| Compound | measured | Functional | Room-temperature resistivity [micro-ohm cm] |
|---|---|---|---|
| hexagonal TiB$_2$ | resistivity 6.4 μΩ cm (single crystal, 298 K) | r²SCAN | 7 |